Computed values

Q: What does r²SCAN give for LaRhAs (I41md, no. 109)?
A: The plasma frequency is 3.0 eV, the square root of the mean-square Fermi velocity is 0.40 ×10⁶ m/s, the Allen–Dynes logarithmically averaged phonon energy is 11 meV, the root-mean-square phonon energy ħω_2 weighted by electron–phonon coupling is 14 meV, the product λ⟨ω²⟩ of electron-phonon coupling strength and mean-square phonon energy is 110 meV² and the median phonon energy weighted by α²F(ω)/ω is 11 meV.

Task: estimate the r²SCAN result for Sr2MgSn6 (P-3m1, no. 164).
Answer: formation enthalpy -0.39 eV atom⁻¹

Task: estimate the r²SCAN with HSE06 band edges result for calcium-site lithium (Li(Ca)) in olivine-type Ca2GeO4 (crystallographic site 4a located at 0, 0, 0) (remark: further charges may be stable).
Answer: N_unpaired (q = 0) 1 and N_unpaired (q = -1) 0.00

Q: What does r²SCAN give for IrPSe (P213, no. 198)?
A: The average electron effective mass is 0.68 m_0.

Task: estimate the HSE06+SOC result for free carriers (electrons) in Ag2TiO3 (C2/c, no. 15).
Answer: thermoelectric power at 600 K and a carrier density of 1e+18 cm⁻³ -622 uV/K, thermoelectric power at 600 K and a carrier density of 1e+19 cm⁻³ -424 uV/K, thermoelectric power at 600 K and a carrier density of 1e+20 cm⁻³ -233 uV/K and thermoelectric power at 600 K and a carrier density of 1e+21 cm⁻³ -69 uV/K

Q: What does r²SCAN give for NiPt2Cu2 (C2/m, no. 12)?
A: The elastic tensor component C11 is 292 GPa, the elastic tensor component C12 is 187 GPa, the elastic tensor component C13 is 138 GPa, the elastic tensor component C22 is 261 GPa, the elastic tensor component C23 is 174 GPa and the elastic tensor component C33 is 311 GPa.

Q: What does r²SCAN+rVV10 give for amorphous Te50Se25Ge20S5 (remark: a learned potential made the glass)?
A: The ρ is 4.97 g/cm3.

Q: What does DFT-LDA give for SnMoS2Te2 (P-6m2)?
A: The elastic tensor component C11 is 133.5 GPa, the elastic tensor component C12 is 43.53 GPa, the elastic tensor component C13 is 24.82 GPa, the elastic tensor component C33 is 66.65 GPa and the elastic tensor component C44 is -2.46 GPa.

Q: What does Boltzmann equation in r²SCAN, with Na's mass set to 39.1 give for NaYSe2 (R-3m) (temperature: 300, mass of: Na, mass: 39.1)?
A: The relative coherence contribution to the lattice thermal conductivity at room temperature (BTE, r2SCAN, one element's mass changed) is 2.80 %, the r2SCAN BTE 4ph share of heat-carrying phonon scattering at room temperature with mass substitution on one element is 18.8 %, the Λ50 at room temperature (phonon BTE, r2SCAN, mass of one element changed) is 14.3 nm, the lattice thermal conductivity along the a axis at room temperature from the Boltzmann transport equation in r2SCAN with the atomic mass of one element changed is 4.42 W/m-K, the b-axis lattice thermal conductivity at room temperature (BTE, r2SCAN) with the atomic mass of one element changed is 4.42 W/m-K and the r²SCAN Boltzmann transport lattice thermal conductivity κ_lat along c at room temperature with an artificial mass for one element is 1.54 W/m-K.

Task: estimate the r²SCAN with HSE06 band edges result for zinc-site lithium (Li(Zn)) in AgZn2GaSe4 (I-42m, no. 121) (growth conditions giving the lowest defect formation energy).
Answer: E_form (EF at midgap) 0.07 eV

Q: What does r²SCAN+rVV10 give for C16H13BrOS (Cc, no. 9)?
A: The 2p-projected electron count per C site in the occupied bands is 2.8, the occupied C 2p band centre relative to the VBM is -5.23 eV, the 1s-projected electron count per H site in the occupied bands is 0.7, the occupied H 1s band centre relative to the VBM is -6.13 eV, the 2p-projected electron count per O site in the occupied bands is 4.6 and the occupied O 2p band centre relative to the VBM is -3.38 eV.

Q: What does HSE give for Li3MnSc2S6 (C2/m)?
A: The computed Eg (direct) is 0.55 eV.

Task: estimate the r²SCAN result for Na6RhF12 (P-1, no. 2).
Answer: average electron effective mass 24.00 m_0

Task: estimate the r²SCAN result for Dy3WO6(BO3) (P63, no. 173) (evaluated at temperature T = 600 K).
Answer: median mean free path of heat-carrying phonons 11 nm, median vg of heat-carrying phonons 2.6 km/s and median lifetime of the phonons responsible for heat conduction 3.5 ps

Q: What does r²SCAN+rVV10 give for Cs2GeCl5F (I4mm, no. 107)?
A: The Ge NQCC (absolute value) is 12.8 MHz, the highest pure quadrupole resonance frequency of germanium is 2.14 MHz, the EFG Vzz (F) is 15.5 ×10²¹ V/m² and the fluorine electric field gradient (EFG) asymmetry parameter is 0.00.

Q: What does r²SCAN give for CeSeS (Immm)?
A: The magnetic moment per atom is 0.25 μB per atom.

Q: What does r²SCAN give for TaWAl6 (P4/mmm, no. 123) (remark: metallic, and in good metals electrons carry most of the heat)?
A: The bulk modulus divided by modulus of rigidity is 1.53, the speed of longitudinal sound waves is 6.27 km/s, the vt is 3.70 km/s, the average sound velocity is 4.10 km/s, the Debye temperature θD is 492 K and the minimum lattice thermal conductivity is 1.2 W/m-K.

Task: estimate the GFN1-xTB (tight binding) result for InGa3N3As (Cm, no. 8).
Answer: lowest zone-centre optic mode frequency (negative when imaginary) 45.57 cm⁻¹

Task: estimate the r²SCAN+rVV10 result for the tetragonal NbAs(001)/rhombohedral B(01-12) interface.
Answer: shortest distance across the interface 2.31 Å

Q: What does HSE06+SOC give for hole carriers in Ba4Ta2WO12 (R3m, no. 160)?
A: The thermoelectric power at 600 K and a carrier density of 1e+18 cm⁻³ is 827 uV/K, the thermoelectric power at 600 K and a carrier density of 1e+19 cm⁻³ is 629 uV/K, the thermoelectric power at 600 K and a carrier density of 1e+20 cm⁻³ is 430 uV/K and the thermoelectric power at 600 K and a carrier density of 1e+21 cm⁻³ is 232 uV/K.

Q: What does r²SCAN give for V3C2 (Immm, no. 71)?
A: The magnetic moment per atom is 0.00 μB per atom.

Task: estimate the r²SCAN result for HfTaC (Pnma, no. 62).
Answer: total DOS at the Fermi energy calculated with SOC 0.46 per eV per atom and E_coh with spin-orbit coupling 7.74 eV atom⁻¹

Q: What does TASK give for ZnSi3As2 (P-3m1, no. 164)?
A: The computed direct–fundamental bandgap difference (TASK) is 0.00 eV.

Q: What does r²SCAN+rVV10 give for Sr2Zn2Bi3 (Cmcm, no. 63)?
A: The EFG Vzz (Zn) is -3.79 ×10²¹ V/m², the zinc electric field gradient (EFG) asymmetry parameter is 1, the Zn NQCC (absolute value) is 11.2 MHz and the highest pure quadrupole resonance frequency of zinc is 2.96 MHz.